DFT results

Calculations on CuSeO3 (copper(II) selenite) (#61) with r²SCAN+U yield a ⟨q_Bader⟩(Cu) of 1.27 e, a ⟨q_Bader⟩(Se) of 2.10 e and a ⟨q_Bader⟩(O) of -1.12 e.

With r²SCAN+rVV10, we obtain for Na3LiPu2Te6 (#12) a ⟨q_Bader⟩(Na) of 0.85 e, a ⟨q_Bader⟩(Li) of 0.91 e, a ⟨q_Bader⟩(Pu) of 1.64 e and a ⟨q_Bader⟩(Te) of -1.12 e.

Calculations on Ru3Ir (#25) with r2SCAN meta-GGA yield a ⟨q_Bader⟩(Ru) of 0.11 e and a ⟨q_Bader⟩(Ir) of -0.34 e.

Calculations on YPd2Zn (#194) with r2SCAN meta-GGA yield a ⟨q_Bader⟩(Y) of 1.77 e, a ⟨q_Bader⟩(Pd) of -0.98 e and a ⟨q_Bader⟩(Zn) of 0.18 e.

Calculations on GdAu2O4 (C2/c) with r2SCAN meta-GGA yield a ⟨q_Bader⟩(Gd) of 2.23 e, a ⟨q_Bader⟩(Au) of 0.97 e and a ⟨q_Bader⟩(O) of -1.04 e.

Calculations on K6HgBr8 (#148) with r²SCAN+rVV10 yield a ⟨q_Bader⟩(K) of 0.84 e, a ⟨q_Bader⟩(Hg) of 0.77 e and a ⟨q_Bader⟩(Br) of -0.73 e.

Calculations on CaNiH3BP2O10 (#15) with r²SCAN+U yield a ⟨q_Bader⟩(Ca) of 1.68 e, a ⟨q_Bader⟩(Ni) of 1.44 e, a ⟨q_Bader⟩(H) of 0.63 e, a ⟨q_Bader⟩(B) of 2.45 e, a ⟨q_Bader⟩(P) of 3.88 e and a ⟨q_Bader⟩(O) of -1.52 e.

Calculations on TaNiRuRh (#47) with r2SCAN meta-GGA yield a ⟨q_Bader⟩(Ta) of 1.47 e, a ⟨q_Bader⟩(Ni) of -0.23 e, a ⟨q_Bader⟩(Ru) of -0.53 e and a ⟨q_Bader⟩(Rh) of -0.71 e.

With r2SCAN meta-GGA, we obtain for Sc9MgIn2 (P4/mmm) a ⟨q_Bader⟩(Sc) of 0.64 e and a ⟨q_Bader⟩(In) of -2.45 e.

Calculations on ZrTi2Ta (P4/mmm) with r2SCAN meta-GGA yield a ⟨q_Bader⟩(Zr) of 0.23 e, a ⟨q_Bader⟩(Ti) of 0.51 e and a ⟨q_Bader⟩(Ta) of -1.25 e.

With r²SCAN+rVV10, we obtain for In2Te2S (Imm2) a ⟨q_Bader⟩(In) of 0.96 e, a ⟨q_Bader⟩(Te) of -0.52 e and a ⟨q_Bader⟩(S) of -0.87 e.

Calculations on LaAuBi (P63/mmc) with r²SCAN+rVV10 yield a ⟨q_Bader⟩(La) of 1.57 e, a ⟨q_Bader⟩(Au) of -0.90 e and a ⟨q_Bader⟩(Bi) of -0.67 e.

With r2SCAN meta-GGA, we obtain for Mg8CuZn4 (#87) a ⟨q_Bader⟩(Mg) of 0.73 e, a ⟨q_Bader⟩(Cu) of -0.28 e and a ⟨q_Bader⟩(Zn) of -1.38 e.

With r2SCAN meta-GGA, we obtain for Sc8RhGa2 (#12) a ⟨q_Bader⟩(Sc) of 1.16 e, a ⟨q_Bader⟩(Rh) of -3.74 e and a ⟨q_Bader⟩(Ga) of -2.78 e.

Calculations on ZnMnIn4Se8 (#81) with r²SCAN+rVV10 yield a ⟨q_Bader⟩(Zn) of 0.81 e, a ⟨q_Bader⟩(Mn) of 1.11 e, a ⟨q_Bader⟩(In) of 1.12 e and a ⟨q_Bader⟩(Se) of -0.80 e.

Calculations on Y2CuSi2 (#12) with r2SCAN meta-GGA yield a ⟨q_Bader⟩(Y) of 1.55 e, a ⟨q_Bader⟩(Cu) of -0.53 e and a ⟨q_Bader⟩(Si) of -1.28 e.

Calculations on Ti4Rh5In (#123) with r2SCAN meta-GGA yield a ⟨q_Bader⟩(Ti) of 1.47 e, a ⟨q_Bader⟩(Rh) of -1.27 e and a ⟨q_Bader⟩(In) of 0.50 e.

With r2SCAN meta-GGA, we obtain for Mg3ScS4 (#139) a ⟨q_Bader⟩(Mg) of 1.71 e, a ⟨q_Bader⟩(Sc) of 1.63 e and a ⟨q_Bader⟩(S) of -1.69 e.

Calculations on Ca6Ir7Al16 (#225) with r2SCAN meta-GGA yield a ⟨q_Bader⟩(Ca) of 1.29 e, a ⟨q_Bader⟩(Ir) of -4.53 e and a ⟨q_Bader⟩(Al) of 1.56 e.

Calculations on La4Sb3Te (#139) with r²SCAN+rVV10 yield a ⟨q_Bader⟩(La) of 1.58 e, a ⟨q_Bader⟩(Sb) of -1.65 e and a ⟨q_Bader⟩(Te) of -1.36 e.

Calculations on Na3InCl6 (#163) with r²SCAN+rVV10 yield a ⟨q_Bader⟩(Na) of 0.89 e, a ⟨q_Bader⟩(In) of 1.74 e and a ⟨q_Bader⟩(Cl) of -0.73 e.

With r2SCAN meta-GGA, we obtain for CsBr2F7 (P21/c) a ⟨q_Bader⟩(Cs) of 0.96 e, a ⟨q_Bader⟩(Br) of 1.55 e and a ⟨q_Bader⟩(F) of -0.58 e.

With r2SCAN meta-GGA, we obtain for La4Ag3Sn (#139) a ⟨q_Bader⟩(La) of 1.30 e, a ⟨q_Bader⟩(Ag) of -1.21 e and a ⟨q_Bader⟩(Sn) of -1.59 e.

With r2SCAN meta-GGA, we obtain for Mg4IrAg3 (#123) a ⟨q_Bader⟩(Mg) of 1.57 e, a ⟨q_Bader⟩(Ir) of -2.13 e and a ⟨q_Bader⟩(Ag) of -1.39 e.

Calculations on VFe5Pt6 (#65) with r2SCAN meta-GGA yield a ⟨q_Bader⟩(V) of 1.28 e, a ⟨q_Bader⟩(Fe) of 0.73 e and a ⟨q_Bader⟩(Pt) of -0.82 e.

With r2SCAN meta-GGA, we obtain for Ti3Ir4In (#123) a ⟨q_Bader⟩(Ti) of 1.57 e, a ⟨q_Bader⟩(Ir) of -1.33 e and a ⟨q_Bader⟩(In) of 0.61 e.

With r²SCAN+rVV10, we obtain for MnTiS4 (P2/m) a ⟨q_Bader⟩(Mn) of 1.33 e, a ⟨q_Bader⟩(Ti) of 1.87 e and a ⟨q_Bader⟩(S) of -0.80 e.

Calculations on La3BC2F2 (#62) with r2SCAN meta-GGA yield a ⟨q_Bader⟩(La) of 1.73 e, a ⟨q_Bader⟩(B) of 0.94 e, a ⟨q_Bader⟩(C) of -2.20 e and a ⟨q_Bader⟩(F) of -0.87 e.

With r2SCAN meta-GGA, we obtain for Sc3Cu4Ga7 (#12) a ⟨q_Bader⟩(Sc) of 1.55 e, a ⟨q_Bader⟩(Cu) of -0.50 e and a ⟨q_Bader⟩(Ga) of -0.38 e.

Calculations on LaNiZnN (#129) with r2SCAN meta-GGA yield a ⟨q_Bader⟩(La) of 1.77 e, a ⟨q_Bader⟩(Ni) of -0.23 e, a ⟨q_Bader⟩(Zn) of 0.05 e and a ⟨q_Bader⟩(N) of -1.60 e.

With r2SCAN meta-GGA, we obtain for ScMgZnSn (#47) a ⟨q_Bader⟩(Sc) of 1.35 e, a ⟨q_Bader⟩(Mg) of 1.45 e, a ⟨q_Bader⟩(Zn) of -1.09 e and a ⟨q_Bader⟩(Sn) of -1.71 e.

With r²SCAN+rVV10, we obtain for NiInHfTe3 (#11) a ⟨q_Bader⟩(Ni) of -0.06 e, a ⟨q_Bader⟩(In) of 0.61 e, a ⟨q_Bader⟩(Hf) of 1.73 e and a ⟨q_Bader⟩(Te) of -0.76 e.